Computed values

[TASK] Ca2Co4B4ON [Cmmm, #65], under uniaxial strain of +1.2% in the [100] direction: mean density of states in a window of roughly ±0.4 eV centred on EF = 0.475 states/eV per atom
[DFT-HSE06] LaN2 [P-1]: calculated electronic band gap = 0.00 eV
[revTPSS] SnGeSeTe [R-3m, #166], ordering with R-3m symmetry, 25% of pairs unlike: mean density of states in a window of roughly ±0.4 eV centred on EF = 0.083 states/eV per atom
[HSE06 + spin-orbit coupling] zinc-blende InP [F-43m], holes: (PF/τ)_max (300 K) = 13 ×10¹⁰ W/(m K² s), (PF/τ)_max (600 K) = 40 ×10¹⁰ W/(m K² s), (PF/τ)_max (900 K) = 73 ×10¹⁰ W/(m K² s)
[r2SCAN with HSE06's shift] amorphous Zr82Al12La6 oxide (remark: a learned potential made the glass): calculated Tauc bandgap Eg = 5.138 eV, n at 633 nm = 2.143
[DFT-r2SCAN] MgCdZn2O4 [I-4, #82], Ga incorporated on the Cd sublattice (GaCd), substituted fraction x = 1/5: unit-cell parameter a = 4.655 Å, lattice parameter c = 9.336 Å, mean dopant-site bond length (CN = 4) = 1.883 Å, lattice volume change on a per-atom basis = -1.137 %
[r2SCAN+rVV10] C6H5OF [P2_1, #4]: E_f = -0.34 eV atom⁻¹
[PET-MAD-S 1.6 (machine-learned potential)] TiCoSi [Pnma, #62], under 2 GPa: atomic volume = 12.6 Å^3/atom